r²SCAN gives Al1 Pt1 Sc2 (331) in Fm-3m a work function φ of 3.62 eV. r²SCAN gives the (001) surface of Zr4BN2 in Cmcm (ending in Zr over N) a work function φ of 3.36 eV. r²SCAN gives the (100) surface of La2MgCo in C2/m (ending in Mg over Mg) a work function φ of 3.44 eV. HSE06 gives the (100) surface of SrLaGe4 in I-4m2 (11.2 Å film) a work function φ of 3.28 eV. r²SCAN gives the (20-1) surface of Au4In in C2/m (ending in Au over Au and Au) a work function φ of 4.90 eV. r²SCAN predicts that the (010) surface of Ba5Mg2 in Ibam (ending in Ba over Mg) has a work function φ of 2.18 eV. r²SCAN predicts that As1 Rh1 Sb1 (100) in P21/c has a work function φ of 4.86 eV. r²SCAN predicts that the (110) surface of MnNi3Ga in C2/c has a work function φ of 4.53 eV. r²SCAN gives B1 Fe6 Sn2 (10-10) in P-62m a work function φ of 4.45 eV. r²SCAN+rVV10 gives La3 Mg1 O1 (111) in Pm-3m (terminated by O over La3Mg) a work function φ of 3.41 eV. r²SCAN predicts that B2 Nb5 Si1 (100) in I4/mcm has a work function φ of 3.36 eV. HSE06 predicts that a (001)-oriented film of Ga4 Ir2 Sc3 (~14 Å thick, indexed on the ordered crystal's axes, outermost Ga replaced by Zn) has a work function φ of 3.86 eV. r²SCAN predicts that In2 Rh4 Y1 Zn1 (001) in P4/mmm (terminated by YIn over 2 Rh) has a work function φ of 3.35 eV. r²SCAN gives orthorhombic Fe3B (110) in Pnma (terminated by FeB over 2 Fe) a work function φ of 4.61 eV. PBEsol predicts that Ag1 Mg3 Sr4 (110) in P4/mmm (8.6 Å thick film) has a work function φ of 2.80 eV. r²SCAN predicts that the (001) facet of telluropalladinite (Pd9Te4) (terminated by Pd over Pd and Pd) has a work function φ of 4.83 eV. r²SCAN gives B1 Si3 Zr5 (10-10) in P63/mcm a work function φ of 4.44 eV. r²SCAN+rVV10 predicts that the (151) surface of Cu5Si2 in Cmcm has a work function φ of 4.77 eV. PBEsol gives B1 Fe2 Mn1 (001) in Pnma a work function φ of 4.29 eV. r²SCAN predicts that Cr3 Ga2 V3 (11-20) in R32 (terminated by 2 Ga over 2 V) has a work function φ of 4.65 eV. r²SCAN predicts that the (111) surface of Ni6InSi in P4/mmm has a work function φ of 4.53 eV. rVV10 gives a 2D sheet of Re1 S3 Se3 W2 in Cm (1-layer) (remark: doubtful) a work function φ of 3.96 eV. r²SCAN predicts that ordered Ba0.5Ca0.5Hg2 (0001) in P6/mmm has a work function φ of 1.89 eV. r²SCAN gives Hf2 Mg2 Pt3 (10-11) in R-3m (7.8 Å thick film) a work function φ of 3.27 eV. r²SCAN+rVV10 gives Se6 Te1 Ti2 (20-1) in C2/m (terminated by 3 Se over Ti2Te) a work function φ of 5.39 eV. r²SCAN predicts that the (100) surface of WPt2 in Cmcm has a work function φ of 5.47 eV. r²SCAN predicts that Ge5 Ti6 (001) in Ibam has a work function φ of 3.55 eV. HISS gives the (110) surface of Mg2Zn3Ga4 in Fmmm (4.4 Å film) (remark: doubtful: the cells may differ in a second way, such as a distortion that only some of them made, so their differences needn't come from the stated change) a work function φ of 4.21 eV. r²SCAN predicts that Sb3 Sn3 Ti10 (10-12) in P-62m has a work function φ of 4.12 eV. r²SCAN gives the (211) surface of Sc2Co in I4/mcm a work function φ of 2.96 eV. r²SCAN predicts that the (10-11) surface of YAg2Zn3 in P6/mmm (ending in half a plane of Zn over Ag) has a work function φ of 4.10 eV. r²SCAN gives Mg3 Ni1 Sc4 (100) in P4/mmm (terminated by 4 Sc over Mg3Ni) a work function φ of 3.16 eV.